Simulation summary

ab initio molecular dynamics (r2SCAN, at a learned potential's melting point) predicts that In3Rh4Y (space group R-3m) has a melting enthalpy ΔHm from first-principles molecular dynamics of 227.2 kJ/mol, a solid-to-liquid volumetric change at the melting point of 11.4 %, a volume per atom of the crystalline phase at the predicted melting temperature (DFT-MD) of 18.36 Å3/atom, a DFT-MD liquid density ρL at the computed Tm of 8.58 g/cm3, an AIMD mean atomic diffusivity in the liquid at the calculated Tm of 1.3 10⁻⁵ cm²/s and a N(EF) of the liquid at the calculated Tm (AIMD) of 0.70 per eV and atom.
ab initio molecular dynamics (r2SCAN+rVV10, at a learned potential's melting point) predicts that 3R-CaGe2 (temperature: melting, phases: both) has a melting enthalpy ΔHm from first-principles molecular dynamics of 71.7 kJ/mol, a solid-to-liquid volumetric change at the melting point of 2.5 %, a DFT-MD liquid density ρL at the computed Tm of 4.04 g/cm3, an AIMD mean atomic diffusivity in the liquid at the calculated Tm of 2.1 10⁻⁵ cm²/s, a N(EF) of the liquid at the calculated Tm (AIMD) of 0.38 per eV and atom and a volume per atom of the crystalline phase at the predicted melting temperature (DFT-MD) of 24.78 Å3/atom.
ab initio molecular dynamics (r2SCAN, at a learned potential's melting point) predicts that Ni3YSi3 (space group I4/mmm) has a melting enthalpy ΔHm from first-principles molecular dynamics of 212.8 kJ/mol, a solid-to-liquid volumetric change at the melting point of 9.1 %, a volume per atom of the crystalline phase at the predicted melting temperature (DFT-MD) of 14.53 Å3/atom, a DFT-MD liquid density ρL at the computed Tm of 5.23 g/cm3, an AIMD mean atomic diffusivity in the liquid at the calculated Tm of 1.9 10⁻⁵ cm²/s and a N(EF) of the liquid at the calculated Tm (AIMD) of 0.50 per eV and atom.
ab initio molecular dynamics (r2SCAN, at a learned potential's melting point) gives Ga4Sr (space group I4/mmm) a melting enthalpy ΔHm from first-principles molecular dynamics of 110.0 kJ/mol, a solid-to-liquid volumetric change at the melting point of 11.8 %, a volume per atom of the crystalline phase at the predicted melting temperature (DFT-MD) of 22.97 Å3/atom, a DFT-MD liquid density ρL at the computed Tm of 4.74 g/cm3, an AIMD mean atomic diffusivity in the liquid at the calculated Tm of 3.3 10⁻⁵ cm²/s and a N(EF) of the liquid at the calculated Tm (AIMD) of 0.44 per eV and atom.
ab initio molecular dynamics (r2SCAN, at a learned potential's melting point) gives Ga3Ca5 (space group I4/mcm) a melting enthalpy ΔHm from first-principles molecular dynamics of 86.4 kJ/mol, a solid-to-liquid volumetric change at the melting point of 4.0 %, a volume per atom of the crystalline phase at the predicted melting temperature (DFT-MD) of 30.94 Å3/atom, a DFT-MD liquid density ρL at the computed Tm of 2.64 g/cm3, an AIMD mean atomic diffusivity in the liquid at the calculated Tm of 0.8 10⁻⁵ cm²/s and a N(EF) of the liquid at the calculated Tm (AIMD) of 0.62 per eV and atom.
ab initio molecular dynamics (r2SCAN, at a learned potential's melting point) gives NbYGe (space group P4/nmm) a melting enthalpy ΔHm from first-principles molecular dynamics of 129.6 kJ/mol, a solid-to-liquid volumetric change at the melting point of 7.1 %, a volume per atom of the crystalline phase at the predicted melting temperature (DFT-MD) of 22.76 Å3/atom, a DFT-MD liquid density ρL at the computed Tm of 5.78 g/cm3, an AIMD mean atomic diffusivity in the liquid at the calculated Tm of 2.2 10⁻⁵ cm²/s and a N(EF) of the liquid at the calculated Tm (AIMD) of 0.84 per eV and atom.
ab initio molecular dynamics (r2SCAN, at a learned potential's melting point) predicts that BaPd2In (space group Pmmn) has a melting enthalpy ΔHm from first-principles molecular dynamics of 60.4 kJ/mol, a solid-to-liquid volumetric change at the melting point of -2.2 %, a volume per atom of the crystalline phase at the predicted melting temperature (DFT-MD) of 27.27 Å3/atom, a DFT-MD liquid density ρL at the computed Tm of 7.24 g/cm3, an AIMD mean atomic diffusivity in the liquid at the calculated Tm of 0.7 10⁻⁵ cm²/s and a N(EF) of the liquid at the calculated Tm (AIMD) of 0.45 per eV and atom.
ab initio molecular dynamics (r2SCAN+rVV10, at a learned potential's melting point) predicts that La8GeSb5 (space group I-4) has a melting enthalpy ΔHm from first-principles molecular dynamics of 426 kJ/mol, a solid-to-liquid volumetric change at the melting point of 6.7 %, a volume per atom of the crystalline phase at the predicted melting temperature (DFT-MD) of 34.70 Å3/atom, a DFT-MD liquid density ρL at the computed Tm of 5.74 g/cm3, an AIMD mean atomic diffusivity in the liquid at the calculated Tm of 2.5 10⁻⁵ cm²/s and a N(EF) of the liquid at the calculated Tm (AIMD) of 0.87 per eV and atom.